Simulation summary

When GaNbTaC [P63mc] is calculated with r2SCAN, the carbon electric field gradient (V_zz) is 0.15 ×10²¹ V/m² and the asymmetry parameter of the electric field gradient at C is 0.00.

We ran r2SCAN on Rh2NbMg [I4/mmm] and found that its magnesium electric field gradient (V_zz) is -0.11 ×10²¹ V/m², its asymmetry parameter of the electric field gradient at Mg is 0.00, its size of the Mg NMR quadrupolar coupling C_Q is 0.514 MHz, its highest nuclear quadrupole resonance frequency of magnesium is 0.154 MHz, its niobium electric field gradient (V_zz) is -1.24 ×10²¹ V/m² and its asymmetry parameter of the electric field gradient at Nb is 0.00.

We ran r2SCAN+rVV10 on HgPb2O2Br2 [C2/m] and found that its bromine electric field gradient (V_zz) is 4.33 ×10²¹ V/m², its asymmetry parameter of the electric field gradient at Br is 0.50, its size of the Br NMR quadrupolar coupling C_Q is 32.3 MHz and its highest nuclear quadrupole resonance frequency of bromine is 16.8 MHz.

We ran r2SCAN+U on W3NpK2O12 [R-3m] and found that its potassium electric field gradient (V_zz) is 0.55 ×10²¹ V/m², its asymmetry parameter of the electric field gradient at K is 0.00, its size of the K NMR quadrupolar coupling C_Q is 0.802 MHz, its highest nuclear quadrupole resonance frequency of potassium is 0.401 MHz, its tungsten electric field gradient (V_zz) is -21.7 ×10²¹ V/m² and its asymmetry parameter of the electric field gradient at W is 0.63.